DFT results

Task: estimate the r2SCAN+rVV10 result for monoclinic AcSm2K3Se6 [C2/m].
Answer: electron effective mass m_n* (density of states) 1.2 m_0, electron effective density of states (Nc) at room temperature 3.1e+19 cm^-3, energy separation between the two lowest conduction bands 0.33 eV, m_h 0.90 m_0, density-of-states mass m_d* for holes 1.6 m_0 and effective density of states in the valence band at room temperature 4.9e+19 cm^-3

Task: estimate the r2SCAN+rVV10 result for triclinic C7H12ClNO3S [P-1].
Answer: electron effective mass m_n* (density of states) 13 m_0, electron effective density of states (Nc) at room temperature 1.2e+21 cm^-3, energy separation between the two lowest conduction bands 0.01 eV, m_h 5.0 m_0, density-of-states mass m_d* for holes 9.4 m_0 and effective density of states in the valence band at room temperature 7.2e+20 cm^-3